Calculations on hexagonal SrSnSi3O9 in P-6c2 with r2SCAN yield a volume of 13.4 Å³ per atom.